We ran PET-MAD-S 1.6 (machine-learned potential) on Al3InGa2P3As3 (Cm) and found that its volume of the unit cell (24 atoms) is 538.3 Å³.
We ran GGA-PBEsol on AlGa<sub>4</sub>NP<sub>4</sub> (Cm) and found that its volume of the unit cell is 360.9 Å³ and its number of formula units Z is 2.
We ran r²SCAN on N<sub>3</sub>OV<sub>3</sub> (I-4) and found that its volume of the unit cell (Z = 8) is 544.9 Å³ and its volume per atom is 9.730 Å³.
When MoP2 (Cmc21) is calculated with GGA-PBEsol, the volume of the unit cell is 172.6 Å³ and the number of atoms in the cell is 12.
We ran GGA-PBEsol on Ge<sub>3</sub>O<sub>8</sub>Pb (C2/m) and found that its volume of the unit cell is 251.5 Å³, its number of atoms in the cell is 24 and its volume per atom is 10.48 Å³.
When Co2AgGa2 (P-3m1) is calculated with PET-OMat-S (machine-learned potential), the volume of the unit cell (Z = 1) is 74.56 Å³.
When GeO<sub>6</sub>Si<sub>2</sub> (C222) is calculated with LDA, the volume of the unit cell is 261.5 Å³, the number of atoms in the cell is 18 and the volume per atom is 14.53 Å³.
We ran WC on HfTiC2 (C2/m) and found that its volume of the unit cell is 179.7 Å³ and its number of formula units Z is 4.
We ran HISS on Pb3HgSeTe3 (Amm2) and found that its volume of the unit cell (Z = 2) is 535.3 Å³ and its volume per atom is 33.46 Å³.
We ran GGA-PBEsol on S<sub>3</sub>W (Pm-3m) and found that its volume of the unit cell is 100.1 Å³ and its number of atoms in the cell is 4.
We ran r2SCAN+rVV10 on As<sub>7</sub>In<sub>8</sub>Sb (F-43m) and found that its volume of the unit cell is 1851 Å³ and its number of atoms in the cell is 64.
When GaSe (Fm-3m) is calculated with r2SCAN+D3(BJ), the volume of the unit cell (Z = 4) is 160.6 Å³ and the volume per atom is 20.08 Å³.
We ran GGA-PBEsol on cubic GeMg<sub>2</sub> and found that its volume of the unit cell (Z = 4) is 257.4 Å³ and its volume per atom is 21.45 Å³.
We ran r2SCAN+D3(BJ)-ATM on PtCuZn4 (C2/m) and found that its volume of the unit cell (12 atoms) is 161.1 Å³.
When AlGaN<sub>3</sub>Sc (Imm2) is calculated with GGA-PBE, the volume of the unit cell is 120.0 Å³ and the number of formula units Z is 2.
We ran r²SCAN on CIn<sub>2</sub>OZr<sub>4</sub> (P-3m1) and found that its volume of the unit cell is 143.0 Å³ and its number of formula units Z is 1.
We ran GGA-PBE on Fe<sub>3</sub>Ge<sub>2</sub>Mo<sub>3</sub> (Pmmm) and found that its volume of the unit cell is 110.9 Å³, its number of formula units Z is 1 and its volume per atom is 13.87 Å³.
We ran r²SCAN on In17PaMo2TcO36 (P1) and found that its volume of the unit cell (57 atoms) is 707.4 Å³ and its volume per atom is 12.41 Å³.
When CuPtRh<sub>2</sub> (Cmmm) is calculated with GGA-PBEsol, the volume of the unit cell (8 atoms) is 108.1 Å³.
When LiSeTl (P4/nmm) is calculated with HSE06, the volume of the unit cell (Z = 2) is 150.4 Å³.
We ran r²SCAN on AlRh<sub>3</sub> (I4/mmm) and found that its volume of the unit cell is 109.3 Å³, its number of formula units Z is 2 and its volume per atom is 13.66 Å³.
When BaHf<sub>2</sub>O<sub>6</sub>Pb (P4/mmm) is calculated with GGA-PBEsol, the volume of the unit cell is 140.6 Å³ and the number of formula units Z is 1.
When ClFLi<sub>2</sub> (P4/mmm) is calculated with AM05, the volume of the unit cell (Z = 1) is 52.71 Å³ and the volume per atom is 13.18 Å³.
When CdCsLiSe<sub>2</sub> (I-4m2) is calculated with WC, the volume of the unit cell is 276.8 Å³, the number of formula units Z is 2 and the volume per atom is 27.68 Å³.
We ran r2SCAN+rVV10 on In<sub>4</sub>PbTe<sub>3</sub> (I4/mcm) and found that its volume of the unit cell (Z = 4) is 977.0 Å³ and its volume per atom is 30.53 Å³.
When Ba2LaAg3O6 (P4/mmm) is calculated with GGA-PBEsol, the volume of the unit cell (Z = 1) is 206.9 Å³.
We ran GGA-PBEsol on CdHgS<sub>2</sub> (R3m) and found that its volume of the unit cell (hexagonal axes) is 604.4 Å³, its number of formula units Z is 6 and its volume per atom is 25.18 Å³.
We ran r²SCAN on monoclinic BLaO<sub>3</sub> and found that its volume of the unit cell is 128.6 Å³ and its number of formula units Z is 2.
We ran r2SCAN+rVV10 on F<sub>6</sub>K<sub>3</sub>NO<sub>3</sub>Si (P6<sub>3</sub>/mmc) and found that its volume of the unit cell (Z = 2) is 370.2 Å³.
When La2RuTe (R-3m) is calculated with GGA-PBEsol, the volume of the unit cell (hexagonal axes, Z = 3) is 345.2 Å³ and the volume per atom is 28.77 Å³.
We ran SevenNet-l3i5 (machine-learned potential) on InGaAsSb (P3m1) and found that its volume of the unit cell is 120.6 Å³ and its number of formula units Z is 1.
When AlGaIn2N4 (I-4) is calculated with GGA-PBEsol, the volume of the unit cell is 207.8 Å³ and the number of formula units Z is 2.